Computed values

According to Meep, on r²SCAN, MnPt<sub>7</sub> (No. 123) has a wire-grid extinction ratio at 365 nm of 27.6 dB and a wire-grid transmittance at 365 nm of 71 %.
At the Meep, on r²SCAN level, LaRu<sub>2</sub>RhB<sub>2</sub> (No. 65) shows a wire-grid extinction ratio at 365 nm of 36.3 dB and a wire-grid transmittance at 365 nm of 64 %.
At the Meep, on r²SCAN level, hafnium pentatelluride (No. 63) shows a wire-grid extinction ratio at 365 nm of 22.0 dB and a wire-grid transmittance at 365 nm of 66 %.
According to Meep, on r²SCAN, CuPdO<sub>2</sub> (No. 47) has a wire-grid extinction ratio at 365 nm of 12.0 dB and a wire-grid transmittance at 365 nm of 72 %.
At the Meep, on r²SCAN with the gap of HSE06 level, skutterudite Sn<sub>3</sub>Ir<sub>2</sub>Te<sub>3</sub> shows a wire-grid extinction ratio at 365 nm of 52.1 dB and a wire-grid transmittance at 365 nm of 58 %.
According to Meep, on r²SCAN, Ta3NbN4 (P-6m2) has a wire-grid extinction ratio at 365 nm of 42.5 dB and a wire-grid transmittance at 365 nm of 60 %.